First-principles data

## GaBPSb [P3m1], neutral Ga self-interstitial, 36-atom simulation cell
r2SCAN results
largest shift of a host atom: 0.188 Å

## CaLaAl2Si2 [P-3m1], neutral Ca interstitial, 24-atom cell
r2SCAN results
largest shift of a host atom: 0.701 Å

## CaMg2PAs [P3m1], neutral As self-interstitial, 30-atom simulation cell
r2SCAN results
largest shift of a host atom: 0.679 Å

## NiIn2SnO6 [R3], neutral In self-interstitial, 40-atom simulation cell
PBEsol results
largest shift of a host atom: 3.205 Å

## Ti3RhZn2 [P4mm], neutral C interstitial, 24-atom cell
r2SCAN results
largest shift of a host atom: 0.316 Å

## KTcCl3 [Cc], neutral Cl interstitial, 40-atom cell
r2SCAN results
largest shift of a host atom: 1.154 Å

## MnPd7 [Fm-3m], neutral interstitial H atom, 32-atom simulation cell
PBEsol results
remark: not the ground state
largest shift of a host atom: 0.054 Å